Simulation summary

hexagonal Zr6SiP2 (space group P-62m) was studied in DFT-HSE06, where its density of states within about 0.2 eV of the Fermi level equals 0.232 states/eV per atom. cubic Pb2ZrCaO6 (space group F-43m) was studied in DFT (LDA), where its volume equals 14.2 Å³/atom. A native lithium interstitial (Li_i) in monoclinic LiCsCN2 (space group P2/c) (Δμ at the growth limit of lowest defect ΔH_f) was studied in r²SCAN with HSE06 band edges, where its formation energy with Fermi level at valence band top (charge +1) equals -0.87 eV. Within DFT-r2SCAN, tetragonal IrRu4Hf5 (space group P4/mmm) is found to have a states at Fermi level with spin-orbit coupling of 0.30 per eV per atom and a cohesive energy with spin-orbit coupling of 6.98 eV/atom. Within DFT-r2SCAN, tetragonal BiTi7 (space group I4/mmm) is found to have a nearest neighbours (Ti–Ti) of 2.86 Å and a nearest neighbours (Ti–Bi) of 2.89 Å. The (01-13) surface of MgZr5Ru6 (space group P-3m1) was studied in DFT-r2SCAN, where its work function equals 4.07 eV. monoclinic VHfO4 (space group C2/m) (temp. 300 K) was studied in r²SCAN+U, where its cubic forces at classical thermal displacements percent of harmonic equals 14, its four phonon percent of heat carrying phonons scattering equals 8 and its tunnelling percent of conductivity equals 4. hexagonal NiSrP (space group P-6m2) was studied in AM05, where its lowest optical phonon at the zone centre (negative if imaginary) equals 129.5 cm⁻¹. Within DFT-PBEsol, orthorhombic CuCo6Ti5 (space group Immm) is found to have a density of states within about 0.4 eV of the Fermi level of 0.917 states/eV per atom. Within DFT-r2SCAN, tetragonal Au5Cu4Ta (space group P4/mmm) is found to have an interband ε2 (3 eV) of 8.1 and an interband ε2 (5 eV) of 6.2. CsRb2PaO4 (space group C2/m) was studied in DFT-HSE06, where its calculated band gap equals 4.25 eV. Within r²SCAN + spin-orbit coupling, electron transport in orthorhombic Ga2InN3 (space group Cmc2_1) is found to have a Seebeck coefficient at 900 K (doping 1e+18 per cm³) of -389 μV/K, a Seebeck coefficient at 900 K (doping 1e+19 per cm³) of -202 μV/K and a Seebeck coefficient at 900 K (doping 1e+20 per cm³) of -72 μV/K.